DFT results

Formula  Space group  Theory  Theoretical onset above band gap [eV]  Onset of direct absorption at 10 per μm [eV]  Direct absorption at 589 nm [per μm]  Efficiency of an ideal solar cell 0.5 μm thick by direct absorption [%]
BaGdCuSe3  Cmcm  r²SCAN+rVV10 shifted to the HSE06 gap  0.66  3.17  0.012  9.7
SrLaS2F  P4/nmm  r²SCAN shifted to the HSE06 gap  1.74  3.54  0.45  12.5
CaAgCu$_2$F$_8$  #82  r²SCAN shifted to the HSE06 gap  0.23  2.47  0.00  12.1
PtOF$_2$  #29  r²SCAN+rVV10 shifted to the HSE06 gap  0.23  3.01  0.00  9.0
6H-perovskite Ba$_3$BiRu$_2$O$_9$  -  r²SCAN shifted to the HSE06 gap  0.05  1.95  5.9  24.4
monoclinic Cl₆I₂K₃U  C2/m, no. 12  r²SCAN+U shifted to the HSE06 gap  0.04  1.81  19  26.8
Rb$_2$Pd$_3$ZrS$_6$  #69  r²SCAN shifted to the HSE06 gap  0.51  2.84  0.00  8.1
tetragonal Ru$_2$Si$_3$  #116  r²SCAN shifted to the HSE06 gap  0.74  1.78  26  15.1
MnTi$_2$(PO$_4$)$_3$  #167  r²SCAN+U shifted to the HSE06 gap  0.01  0.46  0.00  3.0
FrLiZnPo$_2$  #119  r²SCAN shifted to the HSE06 gap + spin-orbit coupling  0.11  1.96  14  17.9
Ba$_2$CrTaSe$_6$  #12  r²SCAN+rVV10 shifted to the HSE06 gap  0.16  1.62  38  29.3
PaOTeBr  #160  r²SCAN shifted to the HSE06 gap + spin-orbit coupling  0.03  1.07  26  23.2